Computed values

HSE06 gives C<sub>19</sub>H<sub>15</sub>BrO<sub>3</sub> (#2) a calculated least direct gap of 3.06 eV and a calculated band gap with spin-orbit coupling of 3.02 eV.
r²SCAN shifted to the HSE06 gap predicts that AcNpO4 (C2/c) has an onset of direct absorption at 1 per μm of 3.02 eV, a calculated onset above band gap of 0.15 eV, an onset of direct absorption at 10 per μm of 3.96 eV, a direct absorption at 589 nm of 0.00 per μm and an efficiency of an ideal solar cell 0.5 μm thick by direct absorption of 4.2 %.
r2SCAN predicts that Sr8Mo6O21 (P1) has a density of 5.77 g/cm³, an energy above competing phases of 61 meV/atom, a cohesive energy of 5.72 eV/atom and a states at Fermi level of 0.05 per eV per atom.
r2SCAN gives Au<sub>11</sub>SnSr (#12) an absorption of a small sphere in water (400 to 700 nm) of 25 μm²/μm³ and an absorption of a small sphere in water (700 to 1350 nm) of 3.4 μm²/μm³.
PBEsol gives FeMn<sub>3</sub>Zn<sub>12</sub> (#229) a density of 8.132 g/cm³, a mean distance to the nearest neighbour of 2.620 Å, a lattice constant a of 7.432 Å and a mean distance from the Zn site to its 12 nearest neighbours of 2.628 Å.
r2SCAN predicts that Ba<sub>3</sub>N<sub>2</sub>OZn (#123) has a net moment of 0.00 μB/atom.
PBEsol gives PdSc<sub>2</sub>Zr (#123) (+0.5% biaxial strain in the (001) plane) a volume of 20.0 Å³/atom.
r2SCAN predicts that CoLiSiZr (#216) has a bulk modulus of 150 GPa.
r²SCAN+rVV10 with HSE06 band edges predicts that N incorporated on the Se sublattice (N<sub>Se</sub>) in CdIn<sub>4</sub>P<sub>4</sub>Se (#160) (in the growth that favours it most) has a formation energy with Fermi level in mid gap of 2.14 eV.
HSE06 with spin–orbit coupling predicts that CB electrons in Cs<sub>2</sub>PSe<sub>5</sub> (#2) has a highest power factor over relaxation time (300 K) of 7.2 ×10¹⁰ W/(m K² s), a highest power factor over relaxation time (600 K) of 11 ×10¹⁰ W/(m K² s) and a highest power factor over relaxation time (900 K) of 12 ×10¹⁰ W/(m K² s).
r²SCAN+rVV10 predicts that Fm-3m NiSi2(110) on Fd-3m La2Zr2O7(110) has a shortest distance across of 1.68 Å and an interface dipole of 1.84 eV.
r²SCAN+rVV10 predicts that the tetragonal TaRu(110)/trigonal Pd<sub>3</sub>P<sub>2</sub>S<sub>8</sub>(0001) interface has a shortest distance across of 2.14 Å and an interface dipole of -0.93 eV.
r2SCAN predicts that PdTaV (#129) has a states at Fermi level with spin-orbit coupling of 0.86 per eV per atom.
r²SCAN+rVV10 shifted to the HSE06 gap predicts that ZnCl<sub>2</sub>·3H<sub>2</sub>O (#2) has an onset of direct absorption at 1 per μm of 6.07 eV, a calculated onset above band gap of 0.13 eV, an onset of direct absorption at 10 per μm of 6.93 eV, a direct absorption at 589 nm of 0.00 per μm and an efficiency of an ideal solar cell 0.5 μm thick by direct absorption of 0.0 %.
r2SCAN gives In<sub>2</sub>La (#227) a colour CIELAB (L*) of 80, a colour CIELAB (a*) of 4, a colour CIELAB (b*) of 3 and a colour CIELAB (C*) of 5.
r²SCAN with spin–orbit coupling predicts that C<sub>16</sub>H<sub>14</sub>N<sub>2</sub>O<sub>10</sub> (#2) has a valence spin splitting of 0.00 meV, a valence spin splitting coefficient α of 0.00 eV Å, a conduction spin splitting of 0.00 meV and a conduction spin splitting coefficient α of 0.00 eV Å.
r2SCAN gives a neutral Y vacancy defect (Vac<sub>Y</sub>) in hexagonal yttrium indium oxide (#185) (site 2a at 0 0 0, Y-rich) a unrelaxed formation energy of 16.13 eV and a change of net moment of 1 μB.
r2SCAN predicts that Cd<sub>3</sub>Zr<sub>5</sub> (#123) has a resistivity times mean free path along worst axis of 60.5 ×10⁻¹⁶ Ω m² and a spin polarisation of current of -3 %.
HSE06 predicts that K incorporated on the Ba sublattice (K<sub>Ba</sub>) in ordered Ba<sub>1.5</sub>Sr<sub>0.5</sub>ZnWO<sub>6</sub> (#160) (site 3a at 0 0 0.25) (remark: further charges may be stable) has a transition level above valence band (+1/-1) of 0.71 eV and a transition level below conduction band (+1/-1) of 3.77 eV.
PBEsol predicts that Mn6FeCo5 (Immm) has a net moment of 1.91 μB/atom.
r2SCAN gives MnP-type rhodium silicide a mean Bader charge (Rh) of -0.80 e and a mean Bader charge (Si) of 0.80 e.
HSE06 gives F incorporated on the S sublattice (F<sub>S</sub>) in molybdenum sulfide selenide (#164) a transition level above valence band (+1/0) of 0.42 eV and a transition level below conduction band (+1/0) of 0.88 eV.
r2SCAN gives Ca<sub>5</sub>MnN<sub>5</sub> (#57) a mean Bader basin volume (Ca) of 13.1 Å³, a mean Bader basin volume (Mn) of 8.7 Å³ and a mean Bader basin volume (N) of 18.3 Å³.
r2SCAN predicts that RuSb<sub>2</sub>Zr<sub>6</sub> (#189) has an electrons per atom (filled shells, Sb 5p) of 3.6 and a band centre from the Fermi level (filled shells, Sb 5p) of -3.60 eV.